Compound  Space group  Case  Theory  Result
Sr2ScPt3As4  P-4m2, #115  -  r²SCAN  DOS(EF) 0.29 per eV per atom
Lu2ZnO4  C2/m, #12  -  r²SCAN  1D u_rms(Lu) at 0 K 0.029 angstrom; 1D u_rms(Zn) at 0 K 0.047 angstrom; 1D u_rms(O) at 0 K 0.054 angstrom
Fe5CoNi4  Cmmm  -  EAM (force field)  GH 49.48 GPa; polycrystalline Young's modulus (Hill) 132.7 GPa; νH 0.341; longitudinal sound speed in the polycrystalline material 4.947 km s⁻¹; isotropic aggregate VS 2.429 km s⁻¹; elastic Debye temperature θD 361.4 K
Li3Mg4Cu  P4/mmm  -  r²SCAN  L* 89; CIE a* 3; b* (CIELAB color) 2; CIE 1976 a,b chroma 3
Magnéli phase Ti9O17  -  -  r²SCAN+U  bulk modulus B0 205 GPa
LaTaAsO  P4/nmm, #129  -  r²SCAN  average QTAIM atomic volume of La 19.4 Å³; average QTAIM atomic volume of Ta 18.2 Å³; average QTAIM atomic volume of As 27.2 Å³; average QTAIM atomic volume of O 13.1 Å³
rutile vanadium dioxide  -  at 2.5 GPa  SevenNet-l3i5 (machine-learned potential)  min. optical phonon freq. at Γ (imag. as negative) 113.3 cm⁻¹
BaIrCu2  R3m, #160  -  r²SCAN  mean imaginary dielectric constant ε₂ due to interband transitions at wavelengths of 800 to 2500 nm 19
KLi3PbO4  P-1  electrons  HSE06 with spin–orbit coupling  maximum S²σ/τ at 300 K 2.9 ×10¹⁰ W/(m K² s); maximum S²σ/τ at 600 K 7.9 ×10¹⁰ W/(m K² s); maximum S²σ/τ at 900 K 14 ×10¹⁰ W/(m K² s)
Nb2CP MAX phase  -  -  r²SCAN  bulk modulus B0 233 GPa
LiSi6C6  P3m1, #156  -  r²SCAN  atomic volume 10.8 Å3/atom
Ba2BiAs  Cmcm, #63  -  r²SCAN+rVV10  density of states at the Fermi level with spin-orbit coupling 0.08 per eV per atom